Calculated properties

Nb(110) on N-ended Ti3AlN(111) (antiperovskite structure) was studied in r²SCAN+rVV10, where its work of separation W_sep equals 4.29 J/m^2, its work of adhesion (capped at twice the metal surface energy) equals 4.29 J/m^2, its Young's contact angle equals 43.2 deg and its interfacial separation equals 1.33 angstrom.
Ag6Te2Se (#12) was studied in DFT-r2SCAN, where its Ag 4d partial density of states at the Fermi level per eV per Ag atom equals 0.003, its Te 5s partial density of states at the Fermi level per eV per Te atom equals 0.00, its Te 5p partial density of states at the Fermi level per eV per Te atom equals 0.017 and its Se 4p partial density of states at the Fermi level per eV per Se atom equals 0.020.
YBiNi2O6 (#146) was studied in r²SCAN+U, where its energy above the convex hull equals 28 meV/atom, its crystallographic density D_x equals 7.10 g/cm3 and its formation energy E_f calculated with spin–orbit coupling (SOC) equals -1.803 eV atom⁻¹.
Within DFT-HSE06, Cs2HoTmO4 (#164) (remark: 4f levels left out) is found to have a calculated band gap of 4.1 eV.
Ti3Pt3Zn2 (#71) was studied in DFT-r2SCAN, where its D(E_F) equals 0.41 per eV per atom.
Mg2Ge3O8 (#12) (at 300 K) was studied in DFT-r2SCAN, where its intragrain lattice thermal conductivity along a for a grain size of 100 nm equals 6.5 W/m·K, its intragranular κ_lat along the b axis (grain size 100 nm) equals 11 W/m·K and its lattice thermal conductivity κ_L of an individual 100 nm crystallite along the c axis equals 13 W/m·K.
Within HSE06 + SOC, electron carriers in Bi2TeS2 (#160) is found to have a Seebeck coefficient S at T = 600 K and doping concentration 1e+18 cm⁻³ of -230 μV/K, a Seebeck coefficient S at T = 600 K and doping concentration 1e+19 cm⁻³ of -203 μV/K and a Seebeck coefficient S at T = 600 K and doping concentration 1e+20 cm⁻³ of -92 μV/K.
the Cd0.5625Mg0.4375Se0.6875Te0.3125–AlSb heterointerface, strained to AlSb (110) was studied in HSE06 + SOC, where its valence band discontinuity ΔE_v (positive if higher in the first layer) equals -1.216 eV, its calculated energy gap of the first layer equals 1.863 eV and its calculated energy gap of the second layer equals 1.543 eV.